With rVV10, we obtain for Pt1 S3 Te1 Zr1 (space group P3m1, trigonal) (-0.5% (0001) biaxial strain) a lowest q = 0 optical phonon frequency ν_opt (minus sign if imaginary) of 28.11 cm⁻¹.
Calculations on LaAuO2 (space group R-3m) with HSE06 yield a lowest q = 0 optical phonon frequency ν_opt (minus sign if imaginary) of 84.55 cm⁻¹.
Calculations on Ag1 H4 N1 S4 W1 (space group I4̄, tetragonal) with MACE-MPA-0+D3(BJ) (machine-learned potential) yield a lowest q = 0 optical phonon frequency ν_opt (minus sign if imaginary) of -73.85 cm⁻¹.
With MACE-MPA-0 (machine-learned potential), we obtain for Ga1 Ir1 Rh1 Zn1 (space group F4̄3m, cubic) (-3% (110) biaxial strain) a lowest q = 0 optical phonon frequency ν_opt (minus sign if imaginary) of 157.2 cm⁻¹.
With HSE06, we obtain for Ag2 Ga2 S1 Se1 Te2 (space group P1, triclinic) a lowest q = 0 optical phonon frequency ν_opt (minus sign if imaginary) of 32.60 cm⁻¹.
Calculations on Bi2 Ca1 O1 S3 (space group Cm, monoclinic) with r2SCAN yield a lowest q = 0 optical phonon frequency ν_opt (minus sign if imaginary) of -51.41 cm⁻¹.
Calculations on Co1 Si2 Zr2 (space group C2/m, monoclinic) with PBEsol yield a lowest q = 0 optical phonon frequency ν_opt (minus sign if imaginary) of 121.1 cm⁻¹.
Calculations on Ag1 Ni2 Ta1 (space group P4/mmm, tetragonal) with r2SCAN yield a lowest q = 0 optical phonon frequency ν_opt (minus sign if imaginary) of 102.5 cm⁻¹.
With MACE-MPA-0 (machine-learned potential), we obtain for Ge1 O14 Sc4 Si3 (space group Pm, monoclinic) a lowest q = 0 optical phonon frequency ν_opt (minus sign if imaginary) of 107.1 cm⁻¹.
Calculations on Pd1 Sb2 Zn1 (space group P3̄m1, trigonal) with SevenNet-l3i5 (machine-learned potential) yield a lowest q = 0 optical phonon frequency ν_opt (minus sign if imaginary) of 58.71 cm⁻¹.
With PET-MAD-S 1.6+D3(BJ) (machine-learned potential), we obtain for N1 O2 (space group Im3̄, cubic) (external pressure of 4 GPa) a lowest q = 0 optical phonon frequency ν_opt (minus sign if imaginary) of 87.90 cm⁻¹.
With SevenNet-l3i5 (machine-learned potential), we obtain for Ga1 Ni1 Pd1 Sc1 (space group F4̄3m, cubic) a lowest q = 0 optical phonon frequency ν_opt (minus sign if imaginary) of 81.74 cm⁻¹.
With PBEsol, we obtain for Ba2Fe2OSe2F2 (space group I4/mmm) a lowest q = 0 optical phonon frequency ν_opt (minus sign if imaginary) of 65.68 cm⁻¹.
With r2SCAN, we obtain for PdSn (space group P63/mmc) a lowest q = 0 optical phonon frequency ν_opt (minus sign if imaginary) of 104.4 cm⁻¹, a phonon resistivity ρ_ph perpendicular to c at T = 300 K of 10.46 uOhm cm, a phonon resistivity ρ_ph parallel to c at T = 300 K of 19.39 uOhm cm, a total EPC strength λ of 0.529 and an electronic mean free path ℓ at 300 K of 8.624 nm.
With r2SCAN, we obtain for Ba2 O9 Sr1 W2 (space group R3̄m, rhombohedral) a lowest q = 0 optical phonon frequency ν_opt (minus sign if imaginary) of -26.79 cm⁻¹, an average ε_∞ of 4.452, a long-wavelength index of refraction (isotropic average) of 2.110 and a birefringence Δn (n_e − n_o) of -0.127.
With r2SCAN, we obtain for Cl4 Cu1 Ga1 (space group I4̄, tetragonal) ((001) plane strained biaxially by +2%, remaining dimensions unchanged) a lowest q = 0 optical phonon frequency ν_opt (minus sign if imaginary) of 53.74 cm⁻¹, an average ε_∞ of 3.051, a long-wavelength index of refraction (isotropic average) of 1.747 and a birefringence Δn (n_e − n_o) of 0.067.
With r2SCAN, we obtain for CaSbO2Cl (space group P21/m) a lowest q = 0 optical phonon frequency ν_opt (minus sign if imaginary) of 87.54 cm⁻¹, an average ε_∞ of 3.650 and a long-wavelength index of refraction (isotropic average) of 1.910.
With r2SCAN, we obtain for Gd2BiO2 (space group I4/mmm) (-0.5% uniaxial strain along [001]) a lowest q = 0 optical phonon frequency ν_opt (minus sign if imaginary) of 55.89 cm⁻¹.
With PET-MAD-S 1.6 (machine-learned potential), we obtain for Ga6 Sr1 (space group P4/mmm, tetragonal) a lowest q = 0 optical phonon frequency ν_opt (minus sign if imaginary) of 12.05 cm⁻¹.
Calculations on Hf2 N1 Zn1 (space group P6₃/mmc, hexagonal) (external pressure of 4.5 GPa) with PBEsol yield a lowest q = 0 optical phonon frequency ν_opt (minus sign if imaginary) of 49.79 cm⁻¹.
With rev-vdW-DF2, we obtain for Br2 I1 Sc1 (space group C2/m, monoclinic) a lowest q = 0 optical phonon frequency ν_opt (minus sign if imaginary) of 41.75 cm⁻¹.
Calculations on tetradymite (Bi₂Te₂S) (+1.12% shear, axes [11̄00] and [0001]) with r2SCAN+rVV10 yield a lowest q = 0 optical phonon frequency ν_opt (minus sign if imaginary) of 35.80 cm⁻¹.
With r2SCAN, we obtain for Al1 Sb1 Te1 Zn1 (space group R3m, rhombohedral) (ε_[11̄00] = +2%, uniaxial) a lowest q = 0 optical phonon frequency ν_opt (minus sign if imaginary) of 47.98 cm⁻¹, an average ε_∞ of 9.110 and a long-wavelength index of refraction (isotropic average) of 3.018.
With r2SCAN, we obtain for C2 Ge1 Pb2 Sn1 (space group P3m1, trigonal) a lowest q = 0 optical phonon frequency ν_opt (minus sign if imaginary) of 33.51 cm⁻¹.